Simulation summary

BiGaO6Sr3 (P21/c) by r²SCAN => Pugh's ratio B/G 1.65, speed of sound (longitudinal) 4.90 km/s, transverse wave speed c_T 2.84 km/s, average elastic wave velocity v_m 3.15 km/s, Debye characteristic temperature 377 K, κ_L,min 0.95 W m-1 K-1
S3Zr2 (R-3) by r²SCAN => N(E_F) 0.40 per eV per atom
MgNZr6(12-1) (P-1), terminated by Zr over MgZr4N by r²SCAN => WF 3.90 eV
O8Sr2Zr3 (C2/m), Al dopant on a Zr site, site 2a at 0 0 0 by r2SCAN with HSE06 band edges (remark: further charges may be stable) => 0–0 transition energy for electron capture starting from charge state 0 4.10 eV, lattice relaxation energy for electron capture by the 0 charge state 1.41 eV, mean phonon energy E_ph for capture of an electron by the 0 charge state 60 meV, lower limit on the Huang–Rhys factor for electron capture by a center of charge 0 23.5, photoluminescence peak energy for radiative recombination of a conduction-band electron with the defect in charge state 0 2.68 eV
tetragonal Fe3B (I-4), (110) surface by r²SCAN => WF 4.23 eV
Co2IrNb4Se12 (C2/m) by r2SCAN+rVV10 => plasma frequency 1.58 eV, RMS Fermi velocity 3.18 ×10⁵ m/s, ρλ 67.9 ×10⁻¹⁶ Ω m², minimum plasma frequency 0.40 eV, largest principal plasma frequency 2.66 eV, ρλ along the most favorable axis 24.5 ×10⁻¹⁶ Ω m²
AuCl3K (P21/c) by r2SCAN+rVV10 => Au–Cl nearest-neighbor distance 2.31 Å, K–Cl nearest-neighbor distance 3.22 Å
H3O16P4V2 (P1) by HSE => calculated band gap 2.26 eV
C10H16O (P21) by r2SCAN+rVV10 => formation enthalpy -0.19 eV per atom
Na2Mg(SO4)2·16H2O (P-1) by r2SCAN+rVV10 => G-modulus 9.8 GPa, tensile modulus 26.4 GPa, Poisson's ratio 0.35, theoretical density 1.68 g/cm3, K 28.2 GPa, universal anisotropy index (5G_V/G_R + K_V/K_R − 6) 0.84
InP3Si (Pnma), at 600 K by r²SCAN => grain-interior phonon thermal conductivity parallel to a at 100 nm grain size 1.5 W m-1 K-1, κ_L ∥ b (within one 100 nm grain) 2.1 W m-1 K-1, lattice contribution to the thermal conductivity along c within one grain of size 100 nm 0.75 W m-1 K-1
a-W–Ir–Au (55 at.% W, 40 at.% Ir and 5 at.% Au) by r²SCAN (remark: a learned potential made the glass; this method failed its lab check) => thermal conductivity (electron + phonon) at 600 K 9.80 W m-1 K-1
Cu2RbTe4V (Ama2) by r2SCAN+rVV10 => volume per atom 29.6 Å³/atom
Nb4SnC2N (P-6m2) by r²SCAN => 4d-projected local density of states at the Fermi level per eV per niobium atom 0.57, 5s-projected local density of states at the Fermi level per eV per tin atom 0.041, 5p-projected local density of states at the Fermi level per eV per tin atom 0.26, 2p-projected local density of states at the Fermi level per eV per carbon atom 0.096, 2p-projected local density of states at the Fermi level per eV per nitrogen atom 0.091
AlAu5Mg (P4/mmm) by OFR2 => average DOS within approximately ±0.2 eV of the Fermi level 0.288 states/eV per atom
La4Se8SrY3 (R-3m) by r2SCAN+rVV10 => Y–Se nearest-neighbor distance 2.90 Å, Sr–Se nearest-neighbor distance 2.97 Å, La–Se nearest-neighbor distance 2.99 Å
ordered CdGeAs0.5P1.5 (C2) by r2SCAN + spin-orbit coupling (remark: The undoped crystal's own electrons and holes change the coefficient by 10 μV/K or more up to 10¹⁸ per cm³ at 900 K, and the second set's often at heavier doping and lower temperature too. Those values hang on the gap, and on giving electrons and holes the same relaxation time. r2SCAN usually makes a gap too narrow. HSE06 gives these bands a gap of 1.34 eV) => intrinsic thermopower along the most conductive direction at 600 K -427 μV K⁻¹, intrinsic thermopower along the most conductive direction at 900 K -306 μV K⁻¹, undoped Seebeck coefficient along the second-best conducting direction at 600 K -500 μV K⁻¹, undoped Seebeck coefficient along the second-best conducting direction at 900 K -330 μV K⁻¹, Seebeck coefficient S of the undoped material at 600 K along the principal axis of lowest conductivity -542 μV K⁻¹, Seebeck coefficient S of the undoped material at 900 K along the principal axis of lowest conductivity -349 μV K⁻¹
Cu4PdY5 (P4/mmm) by HISS => average DOS within approximately ±0.2 eV of the Fermi level 0.490 states/eV per atom
GaN6Sc4Y (P2/m), neutral vacant N site (site 1 of 4), 24-atom cell by LAK => calculated largest E_g near the Fermi energy 0.608 eV, calculated E_LUMO − E_HOMO 0.000 eV
Li3Mg(CO3)(PO4) (P21) by r²SCAN => average electron effective mass 1.70 m0
Al6MoTi (P4/mmm) by r²SCAN => magnetic moment per atom 0.00 μB/atom
GaSi3C3N (Pm) by r²SCAN => volume per atom 10.5 Å³/atom
ordered MgZr0.5Ti0.5(110) (P4mm), 4.2 Å film by LDA (remark: doubtful: it includes the strain energy of another functional's geometry) => surface energy σ 1.31 J m⁻²
GaRhY(010) (Pnma), 6.4 Å film by SG4 => average DOS within approximately ±0.2 eV of the Fermi level 0.562 states/eV per atom
Cd4PoSe3 (Pmm2) by r2SCAN+rVV10 => electron effective mass m_n* (density of states) 0.057 m0, effective DOS N_c (T = 300 K) 3.4e+17 cm^-3, energy of the next conduction band above the lowest one 2.24 eV, hole effective mass 0.39 m0, effective hole mass for density of states calculations 1.5 m0, N_V (300 K) 4.6e+19 cm^-3
O8PaThV2 (I-4) by r2SCAN+U => hole eff. mass (ab plane) 11 m0, hole eff. mass (c direction) 20 m0
GeNb3O24P6 (R3) by HSE => calculated band gap 0.65 eV
ferroelectric LiO3Ta (R3c), +0.8% biaxial strain in the (10-10) plane by GGA-PBEsol => ε(0) 41.2 [experimental value: unstrained LiO3Ta (R3c): static permittivity 45 (single crystal)]
2H-CuInO2 (P63/mmc), Mg dopant on a Cu site, in the growth that favours it most by r2SCAN with HSE06 band edges => defect formation energy ΔH_D,q (q = +1, E_F = E_V) 0.93 eV, defect formation energy ΔH_D,q (q = 0, E_F = E_V) 2.52 eV
CoPd2Rb2S4 (Fmmm) by r2SCAN+rVV10 => effective hole mass parallel to a 10 m0, hole eff. mass (c direction) 45 m0
Li2VO2F (C2/m) by r2SCAN+U shifted to the HSE06 gap => calculated onset–gap separation (E_onset − E_gap) 0.49 eV, direct absorption onset at α = 10 μm⁻¹ 3.03 eV, optical absorption coefficient for vertical transitions at a wavelength of 589 nm 0.00 per μm, ideal solar cell efficiency η (thickness L = 0.5 μm, direct absorption) 3.3 %
AlMgSe4Y (Imma), Mg antisite on the Al site, in the growth that favours it most by r2SCAN+rVV10 with HSE06 band edges => defect formation energy ΔH_D,q (q = +3, E_F = E_V) 1.14 eV, defect formation energy ΔH_D,q (q = +2, E_F = E_V) 1.02 eV, defect formation energy ΔH_D,q (q = 0, E_F = E_V) 1.03 eV, defect formation energy ΔH_D,q (q = -1, E_F = E_V) 1.08 eV